According to r2SCAN+rVV10, a-Zr$_{0.67}$Al$_{0.33}$O$_{1.835}$ (remark: a learned potential made the glass) has a clamped-ion relative permittivity of 4.17 and a static dielectric constant ε$_{0}$ of 18.8. At the r2SCAN+rVV10 level, a (10$\bar{1}$1)-oriented surface of Sr$_{3}$Te$_{2}$Se (P$\bar{3}$m1, No. 164) (a half-occupied layer of Sr termination above Te, Sr and Se, from the bulk band edges) shows an E$_{vac}$ − E$_{VBM}$ of 4.29 eV.